DFT results

Experiment gives CaNb2O6 (orthorhombic, Pbcn) a density of 4.78 g/cm³ (single crystal, X-ray density, X-ray diffraction). monoclinic calcium metaniobate [C2/m, monoclinic] was studied in r2SCAN, where its E_above_hull equals 16 meV atom⁻¹, its atomization energy per atom equals 6.67 eV per atom and its ρ equals 4.31 g cm⁻³.